Compound & Symmetry & Theory & Result \\
\hline
scheelite-type HfGeO$_4$ & - & HSE06 & volume of the unit cell 244.5 Å³; number of formula units Z 4 \\
Hf$_3$IrAl$_3$Si$_2$ (hafnium iridium aluminum silicide) & P$\bar{6}$2m & r2SCAN & unit cell volume 148.0 Å³; number of atoms in the cell 9 \\
AgInTeS & I212121 & r2SCAN+rVV10 & cell volume (Z = 4) 454.2 Å³ \\
La-Y-Ir compound La$_3$Y$_2$Ir$_2$ & C2/m & r2SCAN & cell volume V (14 atoms) 409.6 Å³ \\
GdPdSb (gadolinium palladium antimonide) & P6$_3$mc & r2SCAN & unit-cell volume 137.3 Å³; number of atoms in the cell 6 \\
Mg4Pt2GaGe & P-6m2 & r2SCAN & unit cell volume (Z = 1) 141.2 Å³ \\
SrHfO$_3$ (strontium hafnium oxide) & Pnma & PBE & unit cell volume 277.4 Å³; number of atoms in the cell 20; volume per atom 13.87 Å³ \\
HfAlC (hafnium aluminum carbide) & P4/nmm & r2SCAN & cell volume V 82.08 Å³; number of atoms in the cell 6 \\
rock-salt GdTe & - & r2SCAN & cell volume 241.3 Å³; number of formula units Z 4 \\
Al$_2$(CN$_2$)$_3$ & R$\bar{3}$c & r2SCAN & unit cell volume (hexagonal axes, 66 atoms) 700.9 Å³ \\
Hf-Rh-Pd compound Hf$_2$RhPd$_3$ & P4mm & r2SCAN & unit-cell volume (6 atoms) 99.73 Å³ \\
SrCoNi & Imma & r2SCAN & conventional cell volume 208.3 Å³; number of atoms in the cell 12 \\
Zn$_2$Al$_3$Hf$_2$N$_7$ (zinc aluminum hafnium nitride) & R3m & r2SCAN & volume of the conventional unit cell (hexagonal axes) 477.1 Å³; number of atoms in the cell 42 \\
Cs$_2$PoBr$_6$ & Fm$\bar{3}$m & PBEsol & conventional cell volume (Z = 4) 1318 Å³; volume per atom 36.62 Å³ \\
Cs$_2$PtAuH$_6$ (cesium platinum gold hydride) & Fm$\bar{3}$m & PW91 & unit cell volume (40 atoms) 660.7 Å³ \\
AcMoN$_3$ (actinium molybdenum nitride) & C2/c & r2SCAN & volume of the unit cell (40 atoms) 696.4 Å³ \\
Rb$_2$AlF$_5$ (rubidium aluminum fluoride) & P4/mmm & r2SCAN & conventional cell volume (Z = 1) 144.2 Å³ \\
Sc$_3$Ni$_2$Si$_3$ (scandium nickel silicide) & Cmcm & r2SCAN & unit cell volume (32 atoms) 499.5 Å³ \\
Li$_2$Lu$_2$Cu$_2$P$_3$ (lithium lutetium copper phosphide) & R$\bar{3}$m & r2SCAN & unit cell volume (hexagonal axes) 444.4 Å³; number of atoms in the cell 27 \\
wurtz-kesterite Li$_2$ZnGeSe$_4$ & - & r2SCAN & unit-cell volume 375.2 Å³; number of formula units Z 2; volume per atom 23.45 Å³ \\
Sc-Ag-Cd compound Sc$_5$Ag$_4$Cd & P4/mmm & r2SCAN+D3(BJ) & unit cell volume 198.9 Å³; number of atoms in the cell 10; volume per atom 19.89 Å³ \\
Mg$_3$ZnO (magnesium zinc oxide) & Pm$\bar{3}$m & PBEsol & conventional cell volume (Z = 1) 75.61 Å³ \\
CsRbK2Sb2O5 & Cm & r2SCAN & unit cell volume 513.9 Å³; number of atoms in the cell 22 \\
TiO$_2$-II & - & rev-vdW-DF2 & volume of the conventional unit cell 124.4 Å³; number of atoms in the cell 12; volume per atom 10.36 Å³ \\